First-principles data

Ti2NbAl5 (space group Pmm2) was studied in PET-OMAD-S (machine-learned potential), where its conventional cell volume (Z = 1) equals 126.0 Å³ and its volume per atom equals 15.75 Å³.

Within mBEEF, hexagonal Ti6HfAl (space group P-6m2, #187) is found to have a conventional cell volume of 139.0 Å³ and a number of atoms in the cell of 8.